BeP$_{2}$ (P4$_{1}$2$_{1}$2, tetragonal), evaluated at temperature T = 300 K / r²SCAN / cubic forces at classical thermal displacements percent of harmonic: 15 / four phonon percent of heat carrying phonons scattering: 4 / tunnelling percent of conductivity: 0.00
Hg$_{3}$K$_{3}$Rb$_{3}$Te$_{2}$Se (Imm2, orthorhombic) / r²SCAN / lowest optical phonon at the zone centre (negative if imaginary): 16.17 cm⁻¹ / mean electronic relative permittivity: 5.667 / long-wavelength refractive index (mean over directions): 2.381
AlCu$_{2}$Ca (P6$_{3}$/mmc, hexagonal), in the BaCu$_{2}$Al lattice / r²SCAN / resistivity at 300 K: 16.9 μΩ cm
Cr$_{3}$TlS$_{5}$ (C2/m, monoclinic) / PBEsol+DMFT at 600 K with a fixed double counting / magnetic ions' share of the states at the poorer edge of the gap by DMFT, taken as 0 if there is no gap or a wide band sets it: 46 %
Al$_{2}$Au$_{10}$Ba (Fmmm, orthorhombic) / r²SCAN / mean interband ε2 from 800 to 2500 nm: 55
Zn$_{4}$Pt$_{2}$Ni (R-3m, rhombohedral) / r²SCAN / elastic constant (C11): 208 GPa / elastic constant (C12): 141 GPa / elastic constant (C13): 116 GPa / elastic constant (C33): 186 GPa / elastic constant (C44): 15.8 GPa / elastic constant (C14): -8.7 GPa
Al$_{2}$InScN$_{4}$ (R-3m, rhombohedral) / GGA-PBEsol / calculated smallest direct gap: 2.307 eV
Ca$_{3}$N$_{2}$ (C2/m, monoclinic), holes / HSE06 + spin-orbit coupling / highest power factor over relaxation time (300 K): 6.7 ×10¹⁰ W/(m K² s) / highest power factor over relaxation time (600 K): 11 ×10¹⁰ W/(m K² s) / highest power factor over relaxation time (900 K): 14 ×10¹⁰ W/(m K² s)